formula  space group  method  volume of the unit cell [Å³]  number of atoms in the cell  volume per atom [Å³]
Ag2InBO4  I-4, #82  WC  198.9  16  12.43